DFT results

PET-OMat-S (machine-learned potential) gives orthorhombic lanthanum indate a conventional cell volume (Z = 4) of 289.4 Å³ and a volume per atom of 14.47 Å³.
rev-vdW-DF2 predicts that monoclinic Sn4Si3C [Pm] has a cell volume of 184.4 Å³, a number of formula units Z of 1 and a volume per atom of 23.04 Å³.
r²SCAN gives ThCr2Si2-type SrCo2P2 a unit cell volume of 164.7 Å³ and a number of atoms in the cell of 10.
r2SCAN+SOC gives Y2IrAgC [P4/mmm] a volume of the conventional unit cell (5 atoms) of 96.79 Å³.
r²SCAN gives orthorhombic Y4TiSi2O9F6 [Cmcm] a unit cell volume (88 atoms) of 1111 Å³.
HSE predicts that scheelite-type CaMoO4 [I41/a] has a unit cell volume of 314.7 Å³, a number of formula units Z of 4 and a volume per atom of 13.11 Å³.
HSE predicts that monoclinic Sr2AgAlAs2Se [P2/m] has a unit-cell volume (14 atoms) of 356.4 Å³.
r²SCAN predicts that rhombohedral Sr2Zn9Ga8 [R-3m] has a unit-cell volume (hexagonal axes, Z = 3) of 1006 Å³.
GGA-PBEsol gives CoNiCu [I4mm] a unit cell volume (Z = 2) of 64.24 Å³.
BLYP gives tetragonal V2CuAl [I4/mmm] a cell volume of 110.6 Å³ and a number of formula units Z of 2.
r²SCAN gives Zr7Ir2Te2 [Imm2] a volume of the conventional unit cell (22 atoms) of 488.8 Å³ and a volume per atom of 22.22 Å³.
r²SCAN predicts that MgZr2O2N2 [F-43m] has a unit cell volume of 742.0 Å³ and a number of formula units Z of 8.